First-principles data

PET-MAD-S 1.6 (machine-learned potential) run on Sr₂Ca₄TeS₅ (space group C2) finished: volume of the unit cell = 627.0 Å³, number of atoms in the cell = 24, volume per atom = 26.12 Å³
r²SCAN run on Ca5(PO4)3F (space group P63/m) finished: unit cell volume (Z = 2) = 520.4 Å³
GGA-PBEsol run on MoNi₃ (space group R3̄m) finished: volume of the conventional unit cell (hexagonal axes) = 141.4 Å³, number of atoms in the cell = 12
r2SCAN+D3(BJ) run on SnTe2 (space group P42/nmc) finished: unit cell volume (Z = 2) = 219.7 Å³
GGA-PBEsol run on CsKAg₂F₆ (space group I422) finished: unit cell volume = 330.1 Å³, number of formula units Z = 2
r2SCAN+rVV10 run on ScPtSn (space group P6̄2c) finished: unit cell volume (18 atoms) = 346.3 Å³
r²SCAN run on Y2MnIr3P4 (space group P-4m2) finished: volume of the conventional unit cell = 162.5 Å³, number of atoms in the cell = 10
LAK run on CaPbPBr (space group Pmm2) finished: unit-cell volume = 157.0 Å³, number of atoms in the cell = 4